With r2SCAN, we obtain for Ge2HoIr (Immm) (remark: 4f moments left out) a total magnetic moment of 0.00 μB/formula unit.
Calculations on CsCl-type CoFe with r²SCAN+SOC yield a total magnetic moment of 4.80 μB/formula unit.
With LDA, we obtain for Cr2GeO6Pb (P4mm) (remark: another spin order may be lower) a total magnetic moment of 4.00 μB/formula unit.
Calculations on As2F12Fe (I-42d) with PBE+U (remark: another spin order may be lower) yield a total magnetic moment of 4.00 μB/formula unit.